DFT results

compound & space group & case & method & remark & result \\
\hline
GaAl3As4 & P-43m & interstitial Al & r2SCAN with HSE06 band edges & further charges may be stable & unpaired electrons (charge +3) 0.00; unpaired electrons (charge +2) 1; unpaired electrons (charge +1) 0.00 \\
ScNbRh2 & P4/mmm & - & DFT (r2SCAN) & - & absorption of a small sphere in water (400 to 700 nm) 14 μm²/μm³; absorption of a small sphere in water (700 to 1350 nm) 4.7 μm²/μm³ \\
RbNaHgF$_6$ & P312 & - & DFT (r2SCAN) & - & calculated band gap 1.25 eV \\
Cd$_2$Hf$_2$Pt$_3$ & Cm & - & DFT (r2SCAN) & - & volume 19.1 Å³ per atom \\